r2SCAN+rVV10 gives C4H5NO3 (P2_12_12_1) a Vzz at the N nucleus of 9.30 ×10²¹ V/m², an EFG asymmetry parameter η at the N site of 0.89, a magnitude of e²qQ/h at the N site of 4.60 MHz and a highest ν_NQR(N) of 4.47 MHz.
DFT-r2SCAN gives Zr2Mn3Ni (R-3m) a Vzz at the Zr nucleus of -3.28 ×10²¹ V/m², an EFG asymmetry parameter η at the Zr site of 0.00, a magnitude of e²qQ/h at the Zr site of 14.0 MHz, a highest ν_NQR(Zr) of 4.19 MHz, a Vzz at the Mn nucleus of -3.23 ×10²¹ V/m² and an EFG asymmetry parameter η at the Mn site of 0.02.